Calculated properties

Within r²SCAN+rVV10, Rh2AsTe [P4mm, no. 99] is found to have a zz component of the Rh electric-field-gradient tensor in its principal axis system of 3.31 ×10²¹ V/m², a η of the EFG at Rh of 0.16, a zz component of the As electric-field-gradient tensor in its principal axis system of -3.88 ×10²¹ V/m², a η of the EFG at As of 0.00, an abs(CQ) for As of 29.2 MHz and a maximum arsenic nuclear quadrupole resonance (NQR) frequency of 14.6 MHz.
Y(OH)2F [P2_1/m, no. 11] was studied in DFT (r2SCAN), where its zz component of the Y electric-field-gradient tensor in its principal axis system equals 3.23 ×10²¹ V/m², its η of the EFG at Y equals 0.70, its zz component of the F electric-field-gradient tensor in its principal axis system equals -2.93 ×10²¹ V/m² and its η of the EFG at F equals 0.47.
Within r²SCAN+U, wurtzite manganese(II) oxide is found to have a zz component of the Mn electric-field-gradient tensor in its principal axis system of -0.61 ×10²¹ V/m², a η of the EFG at Mn of 0.91, an abs(CQ) for Mn of 4.88 MHz, a maximum manganese nuclear quadrupole resonance (NQR) frequency of 1.31 MHz, a zz component of the O electric-field-gradient tensor in its principal axis system of -0.27 ×10²¹ V/m² and a η of the EFG at O of 0.12.
Ti8GaGe2 [C2/m] was studied in DFT (r2SCAN), where its zz component of the Ga electric-field-gradient tensor in its principal axis system equals -3.95 ×10²¹ V/m², its η of the EFG at Ga equals 0.48, its abs(CQ) for Ga equals 16.3 MHz, its maximum gallium nuclear quadrupole resonance (NQR) frequency equals 8.48 MHz, its zz component of the Ge electric-field-gradient tensor in its principal axis system equals 4.24 ×10²¹ V/m² and its η of the EFG at Ge equals 0.40.
Within r²SCAN+rVV10, Ca2GeSe4 [P2_1, no. 4] is found to have a zz component of the Ge electric-field-gradient tensor in its principal axis system of -1.74 ×10²¹ V/m², a η of the EFG at Ge of 0.12, an abs(CQ) for Ge of 8.23 MHz and a maximum germanium nuclear quadrupole resonance (NQR) frequency of 1.37 MHz.
Within DFT (r2SCAN), Sc2Hf3N4 [P-3m1] is found to have a zz component of the Sc electric-field-gradient tensor in its principal axis system of 0.16 ×10²¹ V/m², a η of the EFG at Sc of 0.00, an abs(CQ) for Sc of 0.864 MHz and a maximum scandium nuclear quadrupole resonance (NQR) frequency of 0.185 MHz.
Within DFT (r2SCAN), KAg2IrF8 [P2/m, no. 10] is found to have a zz component of the K electric-field-gradient tensor in its principal axis system of -2.40 ×10²¹ V/m², a η of the EFG at K of 0.37, an abs(CQ) for K of 3.50 MHz, a maximum potassium nuclear quadrupole resonance (NQR) frequency of 1.79 MHz and a zz component of the Ag electric-field-gradient tensor in its principal axis system of 5.63 ×10²¹ V/m².
WMo2Te2Se4 [P3m1, no. 156] was studied in r²SCAN+rVV10, where its zz component of the W electric-field-gradient tensor in its principal axis system equals -19.5 ×10²¹ V/m² and its η of the EFG at W equals 0.00.
CaCu4Ag [F-43m, no. 216] was studied in DFT (r2SCAN), where its zz component of the Ca electric-field-gradient tensor in its principal axis system equals 0.00 ×10²¹ V/m², its zz component of the Cu electric-field-gradient tensor in its principal axis system equals -5.02 ×10²¹ V/m², its η of the EFG at Cu equals 0.00, its abs(CQ) for Cu equals 26.7 MHz, its maximum copper nuclear quadrupole resonance (NQR) frequency equals 13.3 MHz and its zz component of the Ag electric-field-gradient tensor in its principal axis system equals 0.00 ×10²¹ V/m².
K4U3O8(AsO4)2 [P2_1/c, no. 14] was studied in DFT (r2SCAN), where its zz component of the As electric-field-gradient tensor in its principal axis system equals 7.98 ×10²¹ V/m², its η of the EFG at As equals 0.97, its abs(CQ) for As equals 60.0 MHz and its maximum arsenic nuclear quadrupole resonance (NQR) frequency equals 34.4 MHz.
NiInPaS3 [Cmcm, no. 63] was studied in DFT (r2SCAN), where its zz component of the Ni electric-field-gradient tensor in its principal axis system equals 1.94 ×10²¹ V/m², its η of the EFG at Ni equals 0.04, its abs(CQ) for Ni equals 7.62 MHz, its maximum nickel nuclear quadrupole resonance (NQR) frequency equals 3.81 MHz, its zz component of the In electric-field-gradient tensor in its principal axis system equals 1.64 ×10²¹ V/m² and its η of the EFG at In equals 0.43.
YHf3Ir2 [Pmc2_1, no. 26] was studied in DFT (r2SCAN), where its zz component of the Y electric-field-gradient tensor in its principal axis system equals 0.72 ×10²¹ V/m².